DFT results

compound, symmetry, theory, result
erbium chloride (ErCl₃), C2/m, PBE+D3, unit-cell volume 473.0 Å³; number of atoms in the cell 16
C17H10N5O8Se4, P-1, rVV10, unit-cell volume 1058 Å³; number of formula units Z 2
CsMo₃Se₃, P6₃/m, r2SCAN+rVV10, unit-cell volume 355.9 Å³; number of formula units Z 2
AgPt, P4/mmm, GGA-PBE, unit-cell volume (2 atoms) 33.11 Å³
Sr₂Mg₃S₅, C2/m, r²SCAN, unit-cell volume (Z = 2) 436.8 Å³
Cs₂BaCaZnSe₄, Cm, mBEEF, unit-cell volume (Z = 2) 683.6 Å³; volume per atom 37.98 Å³
Ti₄ZrN₅, Immm, PET-MAD-S 1.6 (machine-learned potential), unit-cell volume 202.3 Å³; number of formula units Z 2
Sn₂TeI₂, Pnma, r2SCAN+rVV10, unit-cell volume 750.6 Å³; number of formula units Z 4
indium oxide (In₂O₃), P-3m1, MACE-MPA-0 (machine-learned potential), unit-cell volume 64.95 Å³; number of formula units Z 1
Li₄AgF₅, R-3m, GGA-PBE, unit-cell volume (hexagonal axes) 288.0 Å³; number of formula units Z 3; volume per atom 9.600 Å³
TaCu, P6₃/mmc, GGA-PBE, unit-cell volume (4 atoms) 65.98 Å³
KNbO₂, P-6m2, r²SCAN, unit-cell volume (Z = 1) 50.44 Å³
HfAuCuIn, F-43m, PET-OMAD-S (machine-learned potential), unit-cell volume (Z = 4) 278.0 Å³; volume per atom 17.37 Å³
Ba₂AuAs, R-3m, r²SCAN, "unit-cell volume (hexagonal axes, 12 atoms) 455.1 Å³"
ordered Zn₀.₅Hg₀.₅Se₀.₂₅Te₀.₇₅, Cm, PET-OMAD-S (machine-learned potential), unit-cell volume (16 atoms) 475.8 Å³
Mg₂SeS, P-4m2, r²SCAN, unit-cell volume 97.72 Å³; number of formula units Z 1